WSbO5 (C2/c) by r2SCAN+rVV10 → cell volume 707.8 Å³, number of formula units Z 8
MgGe3Te4 (R3m) by r2SCAN+rVV10 → cell volume (hexagonal axes) 641.0 Å³, number of atoms in the cell 24
NbReS3Se (P3m1, No. 156) by rVV10 → cell volume 117.9 Å³, number of atoms in the cell 6, volume per atom 19.65 Å³
Hg2SSe (R3m, No. 160) by LDA (remark: doubtful) → cell volume (hexagonal axes) 317.6 Å³, number of atoms in the cell 12